Boltzmann transport with scattering in proportion to the density of states (r²SCAN's bands fitted to HSE06's, with spin-orbit coupling) gives Ni3Cs2S4 (P63/mmc) (temperature: 600, bands: hse06, doping: 21) a Seebeck coefficient α with DOS-proportional scattering at an n-type doping level of 10²¹ cm⁻³ and 600 K of -102 μV/K and a thermoelectric power for 10²¹ holes/cm³ at 600 K assuming a relaxation time inversely proportional to the density of states of 91 μV/K.

PBE gives Y2CoAl6 (Fm-3m) a heat of formation of -0.50 eV per atom.

r²SCAN+rVV10 predicts that Ba5Te4I4Cl2 (P4/n) has a heat of formation of -1.96 eV per atom.

r²SCAN predicts that ZnCu2O2 (I4/mmm) has a mean atomic volume of 17.7 Å³ per atom.